DFT results

C16H17BrO4 [P21] by r²SCAN+rVV10 -> electron mass (along b) 7.3 m_e, electron mass (along c) 40 m_e